{"compound": "In2TiF8", "space_group": "No. 12", "method": "r2SCAN+U+rVV10", "effective mass of electrons [m_0]": 0.87}
{"compound": "Sc3Al3P2O6", "space_group": "No. 12", "method": "MACE-MPA-0 (machine-learned potential)", "Voigt–Reuss–Hill shear modulus [GPa]": 34.48, "E_VRH [GPa]": 93.35, "max. Γ phonon freq. (computed cell) [1/cm]": 602.8, "ν_VRH": 0.354, "polycrystalline longitudinal elastic wave velocity vl [km/s]": 6.659, "vt (polycrystal) [km/s]": 3.168}
{"compound": "Nb2Fe3Co", "space_group": "P63/mmc", "method": "r2SCAN with spin-orbit coupling in second variation", "orbital magnetic moment of the most magnetic atom (r2SCAN) [μ_B]": 0.038}
{"compound": "cubic NiMnSb(111) on orthorhombic HfGeTe4(010)", "method": "r2SCAN+rVV10", "minimum atom–atom distance between film and substrate [Å]": 2.51, "interface dipole [eV]": -0.269}
{"compound": "BaMo4O8(PO4)2", "space_group": "No. 121", "system": "vacant molybdenum site, optimal growth conditions for forming the defect", "method": "r2SCAN with HSE06 band edges", "formation energy at the VBM for charge state -3 [eV]": 10.35, "formation energy at the VBM for charge state -4 [eV]": 13.50, "formation energy at the VBM for charge state -5 [eV]": 17.53, "formation energy at the VBM for charge state -6 [eV]": 20.86}
{"compound": "Y2CO", "space_group": "No. 166", "method": "r²SCAN", "average volume of yttrium atoms by Bader partitioning [Å^3]": 13.7, "average volume of carbon atoms by Bader partitioning [Å^3]": 18.8, "average volume of oxygen atoms by Bader partitioning [Å^3]": 15.2}
{"compound": "PdSO3", "space_group": "P21/m", "method": "r2SCAN + spin-orbit coupling", "remark": "The undoped crystal's own electrons and holes change the coefficient by 10 μV/K or more up to 10¹⁹ per cm³ at 900 K, and the second set's often at heavier doping and lower temperature too. Those values hang on the gap, and on giving electrons and holes the same relaxation time. r2SCAN usually makes a gap too narrow. HSE06 gives these bands a gap of 2.38 eV", "intrinsic carrier concentration ni at T = 600 K [cm^-3]": 7.4e+15, "intrinsic carrier concentration ni at T = 900 K [cm^-3]": 4.7e+17}
{"compound": "InNbO4 (indium niobate)", "space_group": "No. 13", "method": "r2SCAN+rVV10", "shear modulus μ [GPa]": 69, "elastic modulus (E) [GPa]": 184}
{"compound": "BaInGaF6", "space_group": "No. 156", "method": "r²SCAN", "highest LO frequency of the IR-active modes [1/cm]": 524}
{"compound": "Li2FeP4O12", "space_group": "No. 62", "method": "HSE06", "remark": "the magnetic order is undecided", "highest magnetic moment on any atom [μ_B]": 3.45, "Js [T]": 0.00, "energy change from FM to the most stable non-FM ordering [meV per magnetic atom]": -1}
{"compound": "kesterite-type Ag2ZnGeS4", "system": "vanadium atom occupying a zinc lattice site", "method": "HSE06", "E(1+/0) - E_VBM [eV]": 1.36, "E_CBM - E(1+/0) [eV]": 0.79}
{"compound": "WMo4Si3", "space_group": "No. 140", "system": "(101) face, slab thickness = 6.6 Å", "method": "MVS", "work function Φ [eV]": 4.40}
{"compound": "MoOCl4 (molybdenum oxytetrachloride)", "space_group": "No. 2", "method": "r2SCAN+rVV10", "average Mo Bader charge [e]": 2.38, "average O Bader charge [e]": -0.66, "average Cl Bader charge [e]": -0.43}
{"compound": "trigonal CaMg2N2(0001)/cubic Ge(111) heterostructure, coincidence cell 2", "method": "r2SCAN+rVV10 with HSE06 band edges", "valence band discontinuity ΔEv (positive if higher in the film) [eV]": -0.781, "conduction band discontinuity ΔEc (positive if higher in the film) [eV]": 1.85}
{"compound": "Tb2O2(CO3)", "space_group": "Cmcm", "method": "HSE06", "remark": "4f levels left out", "calculated band gap [eV]": 5.96}
{"compound": "HfTi2Hg4", "space_group": "I4mm", "method": "r²SCAN", "E_form [eV/atom]": -0.07}
{"compound": "Ir5CuAl4", "space_group": "No. 123", "system": "(001) plane strained biaxially by -1.5%", "method": "MACE-MPA-0 (machine-learned potential)", "average volume per atom [Å^3/atom]": 13.4}
{"compound": "B2 PdBe", "space_group": "Pm-3m", "system": "(100) surface, ending in half a plane of Be over Pd", "method": "r²SCAN", "mean tensile surface stress (τ11 + τ22)/2 [N/m]": 2.6}
{"compound": "largely disordered CdRh/a-HfO2, interfacial oxygen 7 nm⁻²", "method": "r2SCAN with HSE06 band edges", "remark": "a learned potential made the glass; doubtful", "p-type SBH [eV]": 2.235}
{"compound": "HgCd7Te8", "space_group": "No. 216", "method": "r²SCAN", "Frohlich mass (hole) [m_0]": 0.51, "Frohlich mass (electron) [m_0]": 0.076}
{"compound": "Zn5Te4S", "space_group": "No. 44", "method": "HSE06 + spin-orbit coupling", "σaa/τ at zero doping and T = 900 K [×10¹⁸ per Ω m s]": 6.1e-05, "conductivity-to-relaxation-time ratio (undoped, b direction, 900 K) [×10¹⁸ per Ω m s]": 3e-05, "conductivity-to-relaxation-time ratio (undoped, c direction, 900 K) [×10¹⁸ per Ω m s]": 4.1e-05}
{"compound": "AgAu5Al", "space_group": "P4/mmm", "method": "r²SCAN", "average volume of silver atoms by Bader partitioning [Å^3]": 15.6, "average volume of gold atoms by Bader partitioning [Å^3]": 20.8, "average volume of aluminum atoms by Bader partitioning [Å^3]": 5.3}
{"compound": "Li2BaW2O8", "space_group": "No. 15", "system": "(10-1) face", "method": "r²SCAN", "surface energy σ [J m⁻²]": 0.40}
{"compound": "IrAgZn2", "space_group": "No. 123", "method": "r²SCAN", "remark": "metallic, and in good metals electrons carry most of the heat", "B/G": 2.84, "longitudinal sound velocity [km/s]": 4.12, "transverse acoustic velocity [km/s]": 2.02, "average elastic wave velocity vm [km/s]": 2.27, "Debye temperature TD [K]": 276, "minimum lattice thermal conductivity κ_min [W/(m·K)]": 0.76}
{"compound": "ZrO2 glass", "system": "chlorine interstitial defect", "method": "HSE06", "remark": "this method missed its lab check; a learned potential made the glass", "SD of vertical charge transition level from E_VBM across defect sites (q: 0 → -1) [eV]": 0.46}
{"compound": "CsHoTe2", "space_group": "No. 166", "system": "temperature: 300, mass of: Cs, mass: 23.0", "method": "Boltzmann equation in r2SCAN+rVV10, with Cs's mass set to 23", "orientation-averaged phonon thermal conductivity at 300 K from the Boltzmann transport equation using r²SCAN and a modified mass for one element [W/(m·K)]": 2.81, "largest principal value of the r2SCAN BTE lattice thermal conductivity tensor at 300 K with the mass of one element artificially altered [W/(m·K)]": 3.12, "r2SCAN BTE phonon thermal conductivity κph in the direction of poorest heat conduction at 300 K, with one element assigned a different mass [W/(m·K)]": 2.18, "r2SCAN-BTE phonon thermal conductivity anisotropy factor (highest/lowest direction) at 300 K after changing the atomic mass of one element": 1.43, "direction-averaged κL at 300 K without isotope scattering (r2SCAN phonon BTE, modified atomic mass for one element) [W/(m·K)]": 2.85, "average frequency-normalised phonon broadening at 300 K from Boltzmann transport in r2SCAN with a modified mass for one element [%]": 1.70}
{"compound": "ZrTiSi3", "space_group": "No. 65", "method": "r²SCAN", "density [g/cm3]": 4.336, "avg. NN distance rNN [Å]": 2.472, "lattice parameter a [Å]": 3.736, "unit-cell parameter b [Å]": 24.80, "unit-cell edge length c [Å]": 3.693, "average of the 5 shortest interatomic distances from the Ti site [Å]": 2.531}
{"compound": "CoMn3O8", "space_group": "No. 166", "method": "r2SCAN+U+rVV10", "average Co Bader charge [e]": 1.68, "average Mn Bader charge [e]": 2.00, "average O Bader charge [e]": -0.96}
{"compound": "K2FeNp3O12", "space_group": "C2/m", "method": "r²SCAN", "hole eff. mass (b direction) [m_0]": 24}
{"compound": "MgAg3In3", "system": "(0001) thin film, thickness t ≈ 11 Å (ordered-cell indices), Tl substitution at the outermost In sites", "method": "PBEsol", "avg. NN distance rNN [Å]": 2.872, "vertical distance between the top and bottom atoms [Å]": 9.573, "shortest interatomic distance between a substituted site and the remainder of the film [Å]": 3.055}
{"compound": "Ni2Te3Se", "space_group": "C2/m", "method": "r2SCAN+rVV10", "calculated single-layer band gap [eV]": 0.00}
{"compound": "MoW6Al", "space_group": "No. 166", "method": "PBEsol", "remark": "without LO-TO splitting", "highest Γ-point phonon frequency [1/cm]": 319}